Simulation summary

α-quartz SiO2 in P3221, N on O's site next to interstitial Na
functional: HSE06
remark: the host may rearrange around N_O–Na_i(-2); some electrons of N_O–Na_i(-2) may be the host's own
defect magnetic moment μ in the q = -2 state: 0 μB

Ti5Ga in Cmmm, +3% uniaxial strain along [001]
functional: AM05
volume per atom: 16.3 Å3/atom

SbSBr (antimony sulfide bromide) in Pnma, hole transport
functional: HSE06 + spin-orbit coupling
Seebeck coefficient at 900 K and a carrier concentration of 1e+18 cm⁻³: 765 μV/K
Seebeck coefficient at 900 K and a carrier concentration of 1e+19 cm⁻³: 567 μV/K
Seebeck coefficient at 900 K and a carrier concentration of 1e+20 cm⁻³: 372 μV/K
Seebeck coefficient at 900 K and a carrier concentration of 1e+21 cm⁻³: 194 μV/K

SrAg₆As₂ in P4/mmm, at 3 GPa
functional: PBEsol
computed band gap: 0.00 eV

C₃H₆N₈O in P2₁/c
functional: r²SCAN+rVV10
hole eff. mass (b direction): 3.9 m₀
mh* (∥ c): 6.1 m₀

Sr2WO5 in C2/c
functional: HSE12
volume per atom: 14.6 Å3/atom

MgSn₃Cl₈ in C222
functional: r²SCAN+rVV10
electron m* (∥ c): 0.26 m₀
me*[100]: 0.32 m₀
electron effective mass along b: 2.4 m₀

SrAg5In in I-4m2
functional: SevenNet-l3i5 (machine-learned potential)
elastic constant C44: 12.68 GPa
Poisson's ratio (Hill): 0.379
longitudinal acoustic velocity (polycrystalline average): 3.163 km s⁻¹
aggregate shear-wave velocity VS: 1.395 km s⁻¹
elastic-constant Debye temperature TD: 168.0 K

Nb₄N₅/BAs(110) Schottky junction
functional: r2SCAN
energy per unit interface area: 1.87 J/m2

LaPuCl₆ in P6̄
functional: r²SCAN+U
distance between the nearest plutonium and chlorine atoms: 2.92 angstrom
distance between the nearest lanthanum and chlorine atoms: 2.95 angstrom

γ-GaSe in R3m
functional: r²SCAN + spin-orbit coupling
undoped thermopower S at 900 K with relaxation time inversely proportional to the DOS: 151 μV/K

RhUS3 in Pnma
functional: r2SCAN
S 3p-band center vs. EF (occupied states): -4.13 eV